According to a learned potential, harmonic, on a structure that the potential relaxed and DFT didn't, BeNa<sub>2</sub>N<sub>4</sub> (Aea2) has an edge ratio ν<sub>high</sub>/ν<sub>low</sub> of the lowest-lying vibrational band gap predicted by an ML potential (1 for a gapless spectrum) of 1.01, an E<sub>ZP</sub> (ML potential) of 90.6 meV per atom and a vibrational entropy at 298 K by a learned potential of 142.1 J/(mol K). According to a learned potential, harmonic, on a structure that the potential relaxed and DFT didn't, FeMnNaAs<sub>2</sub> (P4<sub>2</sub>/mmc) (element: Na) has an edge ratio ν<sub>high</sub>/ν<sub>low</sub> of the lowest-lying vibrational band gap predicted by an ML potential (1 for a gapless spectrum) of 1.05, an E<sub>ZP</sub> (ML potential) of 30.0 meV per atom, a vibrational entropy at 298 K by a learned potential of 175.5 J/(mol K), a sodium phonon band centre from a machine-learned interatomic potential of 122 cm^-1 and a √⟨u²⟩ per Cartesian direction for Na at T = 298 K (machine-learned force field) of 0.162 Å. At the a learned potential, harmonic, at constant volume, on a structure that the potential relaxed and DFT didn't level, TeSeO<sub>4</sub> (P2<sub>1</sub>) shows a harmonic heat capacity at 298 K by a learned potential of 115.2 J/(mol K). At the a learned potential, harmonic, on a structure that the potential relaxed and DFT didn't level, Be<sub>2</sub>K<sub>3</sub>N<sub>5</sub> (Aea2) shows an edge ratio ν<sub>high</sub>/ν<sub>low</sub> of the lowest-lying vibrational band gap predicted by an ML potential (1 for a gapless spectrum) of 1.04, an E<sub>ZP</sub> (ML potential) of 84.5 meV per atom and a vibrational entropy at 298 K by a learned potential of 202 J/(mol K).